Calculated properties

LaMoN3 [Cmc21]
functional: r²SCAN+D4
conventional cell volume: 269.4 Å³
number of formula units Z: 4

hafnium(IV) sulfide (HfS2) [Pbcn]
functional: rSCAN
conventional cell volume: 261.1 Å³
number of formula units Z: 4

Mg2ZrCu [P4/mmm]
functional: DFT (PBEsol)
conventional cell volume (4 atoms): 73.21 Å³

Fe2PdAg [P4/nmm]
functional: DFT (r2SCAN)
conventional cell volume (Z = 4): 225.1 Å³
volume per atom: 14.07 Å³

FePd4 [I4/m]
functional: MACE-MPA-0 (machine-learned potential)
conventional cell volume (10 atoms): 148.8 Å³

WNi2 [P6/mmm]
functional: DFT (PBEsol)
conventional cell volume: 35.93 Å³
number of atoms in the cell: 3
volume per atom: 11.98 Å³

La2PtGa3 [Pmm2]
functional: DFT (r2SCAN)
conventional cell volume: 141.1 Å³
number of atoms in the cell: 6

Y3Ir2 [P4/mbm]
functional: DFT (r2SCAN)
conventional cell volume: 228.2 Å³
number of formula units Z: 2

BaCa3S4 [Cmmm]
functional: PET-OMAD-S+D3(BJ) (machine-learned potential)
conventional cell volume: 381.5 Å³
number of formula units Z: 2

Rb4Mg3H10 [Cmce]
functional: DFT (r2SCAN)
conventional cell volume (68 atoms): 1133 Å³

ordered AlP0.4As0.6 [I-4m2]
functional: WC
conventional cell volume: 443.1 Å³
number of atoms in the cell: 20
volume per atom: 22.16 Å³

Bi8RhAs7S24 [P1]
functional: r²SCAN+rVV10
conventional cell volume: 938.4 Å³
number of atoms in the cell: 40
volume per atom: 23.46 Å³

K2EuCuCl6 [I4/mmm]
functional: r²SCAN+rVV10
conventional cell volume (20 atoms): 545.4 Å³

C10H18Cl2N2O4Zn [C2/c]
functional: r²SCAN+rVV10
conventional cell volume: 1379 Å³
number of atoms in the cell: 148

Y2Fe14B [P42/mnm]
functional: DFT (r2SCAN)
conventional cell volume: 913.9 Å³
number of atoms in the cell: 68
volume per atom: 13.44 Å³

La3Ga2 [I4/mmm]
functional: DFT (r2SCAN)
conventional cell volume: 284.0 Å³
number of formula units Z: 2
volume per atom: 28.40 Å³